Computed values

1. AuAsTeO6 (space group P-31c): r2SCAN shortest As–O distance 1.86 Å, shortest Te–O distance 1.95 Å, shortest Au–O distance 2.50 Å
2. NiPdCuAu (space group No. 119): r2SCAN shortest Ni–Au distance 2.65 Å, shortest Ni–Pd distance 2.65 Å, shortest Pd–Cu distance 2.65 Å
3. Cs3LiHg2F9 (space group No. 164): r2SCAN shortest Li–F distance 2.15 Å, shortest Hg–F distance 2.21 Å, shortest Cs–F distance 3.10 Å
4. Ti2TaAlC2 (space group No. 194): r2SCAN shortest Ti–C distance 2.09 Å, shortest Ta–C distance 2.23 Å, shortest Ti–Al distance 2.87 Å
5. RbP5 (space group No. 26): r2SCAN+rVV10 distance between nearest phosphorus atoms 2.14 Å, shortest Rb–P distance 3.30 Å
6. MgCrV3S8 (space group No. 160): r2SCAN shortest V–S distance 2.32 Å, shortest Mg–S distance 2.37 Å, shortest Cr–S distance 2.41 Å
7. CaPd6In5 (space group No. 65): r2SCAN shortest Pd–In distance 2.76 Å, shortest Ca–Pd distance 2.92 Å
8. Y6BiAs3Se2 (space group No. 12): r2SCAN+rVV10 shortest Y–As distance 2.83 Å, shortest Y–Se distance 2.94 Å, shortest Y–Bi distance 3.04 Å
9. HfWFe4 (space group F-43m): r2SCAN distance between nearest iron atoms 2.42 Å, shortest Hf–Fe distance 2.86 Å, shortest W–Fe distance 2.86 Å
10. Mg4Ag3Au (space group R-3m): r2SCAN shortest Mg–Au distance 2.81 Å, shortest Mg–Ag distance 2.82 Å
11. MnSnVSe3 (space group No. 63): r2SCAN shortest V–Se distance 2.49 Å, shortest Mn–Se distance 2.51 Å, shortest Sn–Se distance 2.65 Å
12. Y2Cu2Al3 (space group C2/m): r2SCAN shortest Cu–Al distance 2.48 Å, shortest Y–Cu distance 2.93 Å
13. LiLaPaN3 (space group Cmcm): r2SCAN shortest Li–N distance 1.93 Å, shortest Pa–N distance 2.29 Å, shortest La–N distance 2.52 Å
14. W2RhPt (space group No. 25): r2SCAN shortest W–Rh distance 2.73 Å, shortest W–Pt distance 2.74 Å
15. MnPd12Cu3 (space group P4/mmm): r2SCAN shortest Pd–Cu distance 2.71 Å, distance between nearest palladium atoms 2.71 Å, shortest Mn–Pd distance 2.73 Å
16. Sc4GeAsS2 (space group No. 10): r2SCAN shortest Sc–Ge distance 2.66 Å, shortest Sc–As distance 2.68 Å, shortest Sc–S distance 2.68 Å
17. C11H11IN2O2 (space group No. 2): r2SCAN+rVV10 shortest C–I distance 2.10 Å
18. CsK2B4PO10 (space group P-1): r2SCAN shortest B–O distance 1.35 Å, shortest P–O distance 1.51 Å, shortest K–O distance 2.69 Å, shortest Cs–O distance 3.04 Å
19. NaSr2TeO6 (space group P21/c): r2SCAN shortest Te–O distance 1.91 Å, shortest Na–O distance 2.29 Å, shortest Sr–O distance 2.52 Å
20. BaCaBiI (space group No. 166): r2SCAN+rVV10 shortest Ca–Bi distance 3.21 Å, shortest Ba–I distance 3.42 Å
21. CsLiPuO3 (space group No. 11): r2SCAN+U shortest Li–O distance 1.91 Å, shortest Pu–O distance 2.12 Å, shortest Cs–O distance 3.16 Å
22. La2Ru2In (space group No. 71): r2SCAN distance between nearest ruthenium atoms 2.47 Å, shortest Ru–In distance 2.84 Å, shortest La–Ru distance 3.11 Å
23. KMn(HSO4)(SO4)·2H2O (space group No. 1): r2SCAN+U shortest H–O distance 0.97 Å, shortest S–O distance 1.46 Å, shortest Mn–O distance 2.14 Å, shortest K–O distance 2.70 Å
24. AlAsSe3 (space group No. 12): r2SCAN+rVV10 shortest As–Se distance 2.42 Å, shortest Al–Se distance 2.43 Å